First-principles data

According to DFT (r2SCAN), SrPd$_2$PtAs [P4/nmm] has a density of states at the Fermi level of 0.49 per eV per atom.

At the DFT (r2SCAN) level, Pd$_6$Au$_5$Al [Immm] shows a density of states at the Fermi level of 0.27 per eV per atom.

According to DFT (r2SCAN), ScMg2Cu3 [P4/mmm] has a density of states at the Fermi level of 0.43 per eV per atom.

According to DFT (r2SCAN), Ti$_6$Ni$_7$Ga$_{16}$ [Fm$\bar{3}$m] has a density of states at the Fermi level of 0.30 per eV per atom.

At the DFT (r2SCAN) level, MgIn$_8$Ga$_2$ [Cmmm] shows a density of states at the Fermi level of 0.47 per eV per atom.

At the DFT (r2SCAN) level, Ca$_6$PdGe$_2$ [P$\bar{6}$2m] shows a density of states at the Fermi level of 0.78 per eV per atom.

At the DFT (r2SCAN) level, ZnGa$_4$Al$_2$ [P2$_1$/m] shows a density of states at the Fermi level of 0.35 per eV per atom.

At the DFT (r2SCAN) level, MnRhSn4 [I422] shows a density of states at the Fermi level of 0.32 per eV per atom.

At the DFT (r2SCAN) level, ordered LaMg$_{0.25}$Zn$_{0.75}$ [Pmmm] shows a density of states at the Fermi level of 1.03 per eV per atom.

At the DFT (r2SCAN) level, TiNi4Pt3 [I4/mmm] shows a density of states at the Fermi level of 0.64 per eV per atom.

At the DFT (r2SCAN) level, Sr3Zn4Al2 [C2/m] shows a density of states at the Fermi level of 0.51 per eV per atom.

At the DFT (r2SCAN) level, CePS [Pnma] shows a density of states at the Fermi level of 0.17 per eV per atom.